Simulation summary

Task: estimate the r²SCAN result for Hf8C4N3 (C2/m) (remark: metallic, and in good metals electrons carry most of the heat).
Answer: bulk-to-shear modulus ratio 1.40, compressional wave velocity 5.98 km s⁻¹, shear sound velocity 3.62 km s⁻¹, Debye velocity 4.00 km s⁻¹, characteristic Debye temperature Θ 508 K and κ_ph,min 1.3 W m-1 K-1

Task: estimate the r²SCAN result for Ti4Co2Ga5 (P2/m) (remark: metallic, and in good metals electrons carry most of the heat).
Answer: bulk-to-shear modulus ratio 1.61, compressional wave velocity 5.92 km s⁻¹, shear sound velocity 3.45 km s⁻¹, Debye velocity 3.83 km s⁻¹, characteristic Debye temperature Θ 464 K and κ_ph,min 1.2 W m-1 K-1

Q: What does r²SCAN give for tetragonal ordered AlP0.75As0.25 (I-42m, No. 121)?
A: The calculated energy gap is 1.75 eV.

Task: estimate the r2SCAN+rVV10 result for orthorhombic ordered HgTe0.75Se0.25 (Pmn21, No. 31).
Answer: mean atomic volume 33.3 Å³ per atom